Computed values

According to r²SCAN, Pd₂₁Mn₁₁ (P4/mmm) has a unit cell volume of 474.9 Å³ and a number of formula units Z of 1.

According to r²SCAN, MnCo₂Sb (P4/mmm) has a volume of the unit cell of 54.04 Å³ and a number of formula units Z of 1.

At the r2SCAN+rVV10 level, CuIr₂Ni₂ (C2/m) shows a unit cell volume of 122.0 Å³ and a number of formula units Z of 2.

According to r²SCAN, Au₂Mg₉Sr (I4₁/amd) has a cell volume V (Z = 4) of 1092 Å³.

At the r²SCAN level, Ta₇AlN₈ (Fm3̄m) shows a volume of the conventional unit cell of 663.7 Å³ and a number of atoms in the cell of 64.

At the r²SCAN level, ordered Ba₁.₅Sr₀.₅HfS₄ (C2) shows a volume of the unit cell of 850.0 Å³ and a number of atoms in the cell of 28.

At the PBEsol level, Cu₂NiNb (F4̄3m) shows a conventional cell volume of 204.0 Å³ and a number of formula units Z of 4.

According to PBEsol, AlIn₃As₄ (Pmmm) has a cell volume of 176.1 Å³, a number of formula units Z of 1 and a volume per atom of 22.01 Å³.

At the PET-OMat-S (machine-learned potential) level, B19 PtTi (Pmma) shows a conventional cell volume (Z = 2) of 62.67 Å³.

At the r²SCAN level, Sc2B (Pmmm) shows a conventional cell volume (Z = 4) of 209.6 Å³ and a volume per atom of 17.47 Å³.

According to r2SCAN+U, CsFePO₄·6H₂O (P1) has a unit cell volume of 252.8 Å³, a number of atoms in the cell of 25 and a volume per atom of 10.11 Å³.

According to PET-OMat-S (machine-learned potential), HfW2AlC2 (P63/mmc) has a cell volume V of 156.2 Å³, a number of formula units Z of 2 and a volume per atom of 13.02 Å³.

According to r²SCAN, DyCuSn (P63mc) has a conventional cell volume (6 atoms) of 131.9 Å³.

According to PBEsol, AgTi (Pm3̄m) has a volume of the conventional unit cell of 33.77 Å³ and a number of atoms in the cell of 2.

At the PET-OMAD-S (machine-learned potential) level, CuAsSe₂ (R3m) shows a volume of the unit cell (hexagonal axes, Z = 3) of 279.3 Å³.

At the PET-MAD-S 1.6 (machine-learned potential) level, Zn₃CdS₂Se₂ (Pmm2) shows a volume of the conventional unit cell of 179.8 Å³ and a number of formula units Z of 1.

At the PET-OMAD-S (machine-learned potential) level, Li4Ag3 (I4/mmm) shows a unit-cell volume (14 atoms) of 215.2 Å³.

According to HSE06, Sr2CdBi2 (Cmc21) has a unit cell volume (20 atoms) of 715.3 Å³.

According to revTPSS, Cu₂CeSi₂ (I4/mmm) has a unit cell volume of 157.5 Å³, a number of formula units Z of 2 and a volume per atom of 15.75 Å³.

At the PBEsol level, W₂MoZrN₂ (Amm2) shows a cell volume V of 155.6 Å³ and a number of atoms in the cell of 12.

At the PET-OMat-S (machine-learned potential) level, hexagonal HfB₂ shows a cell volume V of 29.86 Å³ and a number of formula units Z of 1.

According to r²SCAN, PdLiSi (P4/nmm) has a unit cell volume (6 atoms) of 101.5 Å³ and a volume per atom of 16.92 Å³.

According to GAM, MgZn3Se3Te (Amm2) has a volume of the conventional unit cell (16 atoms) of 433.9 Å³.

At the HSE06 level, ZnCaSbH (R3m) shows a unit cell volume (hexagonal axes, Z = 3) of 258.6 Å³.

At the r2SCAN+U level, Sr2MnTaO6 (I4/mmm) shows a conventional cell volume of 251.8 Å³ and a number of atoms in the cell of 20.

According to PBEsol, Al₃PdY₃Si₂ (P6̄2m) has a conventional cell volume (9 atoms) of 170.3 Å³ and a volume per atom of 18.92 Å³.

According to PBEsol, TiHf (Pmma) has a unit-cell volume of 76.74 Å³, a number of formula units Z of 2 and a volume per atom of 19.19 Å³.

At the r²SCAN level, Cu2IrO5 (P-1) shows a conventional cell volume (16 atoms) of 167.8 Å³ and a volume per atom of 10.49 Å³.

At the MACE-MPA-0 (machine-learned potential) level, PbCl₂ (Fm3̄m) shows a cell volume of 352.0 Å³ and a number of atoms in the cell of 12.

According to r²SCAN, CdZnSb2 (P212121) has a unit cell volume (16 atoms) of 430.9 Å³.

At the PBE level, V₂ZrN₃ (I4/mmm) shows a unit cell volume of 121.6 Å³ and a number of formula units Z of 2.

According to PET-OMat-S+D3(BJ) (machine-learned potential), VNbTa₂O₁₀ (Pmm2) has a cell volume V of 172.4 Å³ and a number of formula units Z of 1.